Task: estimate the r²SCAN+rVV10 result for monoclinic RbVP2S7 (C2, #5).
Answer: net spin moment 0.00 μB/atom

Q: What does DD-RSH-CAM give for S replacing Cl in orthorhombic Sm(SeO3)Cl (Pnma, #62) (remark: further charges may be stable; 4f levels left out)?
A: The (0/−) CTL above the VBM is 3.91 eV and the (0/−) CTL below the CBM is 4.02 eV.